DFT results

We ran DFT-HSE06 on P on Se's site in Ga7Se10 in R32 (site 18f at 0.03 0.47 0.39) (remark: further charges may be stable) and found that its transition level above valence band (+1/-1) is 0.61 eV and its transition level below conduction band (+1/-1) is 1.95 eV.
When RuAl2 in I4/mmm, No. 139 is calculated with DFT-r2SCAN, the shear modulus is 139 GPa, the Young's modulus is 333 GPa, the Poisson ratio is 0.20, the density is 6.26 g/cm³, the hydrostatic bulk modulus is 185 GPa and the universal anisotropy index is 0.38. In the lab, RuAl2 (Fddd) shows a density of 6.206 g/cm³ (X-ray).
When a S_Tl center in LiTlS in P4/nmm, No. 129 (at the defect's most favorable μ limit) is calculated with r2SCAN+rVV10 with HSE06 band edges, the formation energy with Fermi level at valence band top (charge +1) is 0.66 eV and the formation energy with Fermi level at valence band top (charge -1) is 1.72 eV.
When TaGa in Cmcm, No. 63 is calculated with r2SCAN+rVV10, the calculated band gap is 0.00 eV.
When BaCa in Fd-3m, No. 227 is calculated with DFT-PBEsol (remark: doubtful), the electrons' mean free path at 300 K is 5.721 nm.
When V2Mn12P7 in P-6 is calculated with DFT-r2SCAN, the shear modulus is 88.3 GPa, the Young's modulus is 217 GPa, the Poisson ratio is 0.23, the density is 6.17 g/cm³, the hydrostatic bulk modulus is 131 GPa and the universal anisotropy index is 0.11.
We ran DFT-r2SCAN on Nb12Ga3Si in Pmmm, No. 47 and found that its resistivity times mean free path along worst axis is 11.0 ×10⁻¹⁶ Ω m².
We ran DFT-r2SCAN on the (111) surface of RuGa2 in Fddd and found that its surface energy is 1.71 J/m².
When Ca2PdSn6 in Amm2, No. 38 is calculated with DFT-r2SCAN, the elastic constant (C44) is 22.8 GPa, the elastic constant (C55) is 19.0 GPa and the elastic constant (C66) is 35.7 GPa.
We ran r2SCAN + spin-orbit coupling on CaMgAsCl in R-3m, No. 166 and found that its valence spin splitting is 0.00 meV, its valence spin splitting coefficient α is 0.00 eV Å, its conduction spin splitting is 0.00 meV and its conduction spin splitting coefficient α is 0.00 eV Å.
We ran DFT-r2SCAN on Na4In3AlSe8 in R-3m, No. 166 and found that its energy above hull is 26 meV/atom, its cohesive energy is 3.25 eV/atom and its density is 4.87 g/cm³.
We ran r2SCAN+rVV10 on NaBr2Cl6 in C2/c, No. 15 and found that its field gradient Vzz (Na) is -0.41 ×10²¹ V/m², its field gradient's asymmetry (Na) is 0.62, its quadrupole coupling size (Na) is 1.02 MHz, its highest NQR line (Na) is 0.542 MHz, its field gradient Vzz (Br) is 111 ×10²¹ V/m² and its field gradient's asymmetry (Br) is 0.37.